Simulation summary

Within r2SCAN+D4, Y2(CN2)3 (yttrium carbodiimide) [C2/m] is found to have a wavenumber of the lowest optical phonon at the Γ point of 112 1/cm and a highest Γ-point phonon frequency including LO–TO splitting of 2267 1/cm.

Within r2SCAN+rVV10, Ca(BF4)2 (calcium tetrafluoroborate) [I4/m] is found to have a wavenumber of the lowest optical phonon at the Γ point of 70 1/cm and a highest Γ-point phonon frequency including LO–TO splitting of 1175 1/cm.

Within r2SCAN+rVV10, Pb2SnBrF5 [Cm] is found to have a wavenumber of the lowest optical phonon at the Γ point of 35 1/cm, a highest Γ-point phonon frequency including LO–TO splitting of 399 1/cm and a minimum eigenvalue of the static dielectric tensor of 18.02.

Within r2SCAN+rVV10, KSeCN (potassium selenocyanate) [P21/c] is found to have a wavenumber of the lowest optical phonon at the Γ point of 38 1/cm and a highest Γ-point phonon frequency including LO–TO splitting of 2116 1/cm.

PdGe2Se2S2 [P2/m] was studied in r2SCAN+rVV10, where its wavenumber of the lowest optical phonon at the Γ point equals 50 1/cm and its highest Γ-point phonon frequency including LO–TO splitting equals 392 1/cm.

NaBaP [P4/nmm] was studied in r2SCAN+rVV10, where its wavenumber of the lowest optical phonon at the Γ point equals 70 1/cm, its highest Γ-point phonon frequency including LO–TO splitting equals 267 1/cm and its mean infrared-active phonon frequency equals 124 1/cm.

Within r2SCAN+rVV10, KBO2 (potassium metaborate) [R-3c] is found to have a wavenumber of the lowest optical phonon at the Γ point of 56 1/cm and a highest Γ-point phonon frequency including LO–TO splitting of 1550 1/cm.

Cs4BiBr3 [C2/m] was studied in r2SCAN+rVV10, where its wavenumber of the lowest optical phonon at the Γ point equals 27 1/cm and its highest Γ-point phonon frequency including LO–TO splitting equals 128 1/cm.